Computed values

Cu4Ni15Ta (P4/mmm); r2SCAN meta-GGA; volume: 11.0 Å³/atom
SnScTe3 (P2_1/m), 119Sn Mössbauer resonance; r²SCAN+rVV10; isomer shift against CaSnO3 or SnO2 (Sn): 2.72 mm/s; quadrupole splitting (Sn): -0.32 mm/s; field gradient Vzz (Sn): 3.86 ×10²¹ V/m²; field gradient's asymmetry (Sn): 0.06
crystalline Zr3TaC4/Al2O3 gate stack, with 7 O/nm² at the interface; r2SCAN meta-GGA (remark: a learned potential made the glass; this method failed its lab check); effective work function: 3.980 eV
SiS2 (silicon(IV) sulfide) (Pna2_1); DFT (PBEsol); lowest optical phonon at the zone centre (negative if imaginary): 87.61 cm⁻¹
Co5Ir (P-62m); r2SCAN meta-GGA; nearest neighbours (Co–Co): 2.50 Å; nearest neighbours (Co–Ir): 2.54 Å
Bi2YLa3 (P-4m2); r²SCAN+rVV10; plasma frequency: 2.33 eV; rms Fermi velocity: 3.09 ×10⁵ m/s; resistivity times mean free path: 31.3 ×10⁻¹⁶ Ω m²; lowest plasma frequency: 1.56 eV; highest plasma frequency: 2.63 eV; resistivity times mean free path along best axis: 25.0 ×10⁻¹⁶ Ω m²
ordered GaTeI0.5Cl0.5 (Cm); r²SCAN+rVV10; theoretical band gap: 1.07 eV
MnSrF4 (I4/mcm); r²SCAN+U; nearest neighbours (Mn–F): 2.07 Å; nearest neighbours (Sr–F): 2.47 Å
Sc5AsSe4 (Immm); r2SCAN meta-GGA; shear modulus: 49 GPa; Young's modulus: 124 GPa
IrNi3 (Cmmm); r2SCAN meta-GGA; mean Bader charge (Ni): 0.16 e; mean Bader charge (Ir): -0.47 e
Ba2NF (R-3m); r²SCAN+rVV10; bulk modulus: 56 GPa
Al2(SeO3)3 (P63/m), at 300 K; r2SCAN meta-GGA; median speed (heat carriers along the worst direction): 1.8 km/s; median lifetime (heat carriers along the worst direction): 25 ps
mitrofanovite Pt3Te4 (R-3m), at 300 K; r²SCAN+rVV10; cubic forces at classical thermal displacements percent of harmonic: 18; four phonon percent of heat carrying phonons scattering: 6; tunnelling percent of conductivity: 1
Ag2Y3La (P4/mmm); rev-vdW-DF2; theoretical band gap: 0.00 eV
Ga6Co5 (Immm); r2SCAN meta-GGA; largest spin moment within a sphere: 0.80 μB
SrLa2Ag2 (Cmcm); r2SCAN meta-GGA; volume: 30.6 Å³/atom